Simulation summary

triclinic HfTiO4 [P-1], F incorporated on the O sublattice (F_O), 2i, frac. coords. 0.22 0.08 0.88, growth conditions minimizing the defect's E_form; r2SCAN with HSE06 band edges; formation energy at the VBM for charge state +1 -3.55 eV; formation energy at the VBM for charge state 0 0.36 eV
tetragonal Sr2PdPtN [P4/mmm]; r²SCAN; second-order elastic constant C11 111 GPa; second-order elastic constant C12 31.8 GPa; second-order elastic constant C13 37.0 GPa; second-order elastic constant C33 312 GPa; second-order elastic constant C44 21.8 GPa; second-order elastic constant C66 29.5 GPa
CaGaO(BO3) [Ccc2], holes; HSE06+SOC (remark: The holes are so heavy that they may hop rather than move in bands, which the calculation assumes); Seebeck coefficient α for a doping density of 1e+18/cm³ at 600 K 871 μV/K; Seebeck coefficient α for a doping density of 1e+19/cm³ at 600 K 672 μV/K; Seebeck coefficient α for a doping density of 1e+20/cm³ at 600 K 474 μV/K; Seebeck coefficient α for a doping density of 1e+21/cm³ at 600 K 274 μV/K
trigonal AsSeCl [P3m1]; HSE06+D3(BJ); calculated Eg 1.7 eV
trigonal FePd2 [P-3m1]; r²SCAN; unscreened free-electron (Drude) plasma energy 6.65 eV; minimum unscreened ħω_p over polarizations 5.36 eV; plasmonic figure of merit −ε′/ε″ at 633 nm 0.29; percentage of solar radiation absorbed by an opaque slab 33 %; daylight transmittance of a 10 nm film 22 %; hyperbolic window width 0.00 eV
monoclinic C19H19FeN [P21]; r2SCAN+rVV10; electron DOS effective mass 5.9 m₀; effective conduction band density of states (300 K) 3.6e+20 cm⁻³; gap to the next-higher conduction band 0.01 eV; density of states effective mass of holes 14 m₀; effective density of states in the valence band at 300 K 1.4e+21 cm⁻³; VB1–VB2 splitting 0.00 eV
monoclinic Ga3P2As [C2/m], neutral interstitial P (P_i), 36-atom host supercell, chemical potentials taken from the elemental phases; WC (remark: doubtful: it includes the strain energy of another functional's geometry); energy of formation 2.8 eV
tetragonal Sr2MgPd4As3 [P-4m2]; r²SCAN; ⟨q_Bader⟩(Sr) 1.41 e; ⟨q_Bader⟩(Mg) 1.53 e; ⟨q_Bader⟩(Pd) -0.67 e; ⟨q_Bader⟩(As) -0.55 e
monoclinic BaN3Br [P21/m]; MACE-MPA-0 (machine-learned potential); G_VRH 19.91 GPa; E_Hill 51.07 GPa; maximum zone-centre phonon frequency ω_max of the modelled cell 2198 cm⁻¹; isotropic Poisson ratio (VRH) 0.283; longitudinal sound velocity vl (polycrystalline) 4.055 km s⁻¹; polycrystalline shear wave velocity 2.232 km s⁻¹
P4/mmm FePd(100) on F-43m BP(110); r2SCAN+rVV10 (remark: this method failed a lab check: work of separation); ideal work of separation 2.51 J/m2
triclinic Pb15Zr16WO48 [P1]; r²SCAN (remark: with spin-orbit coupling); decomposition energy ΔEd (compound minus competing phases) 130 meV per atom
NiIrCu2 [C2/m]; r²SCAN; average volume per atom 12 Å³/atom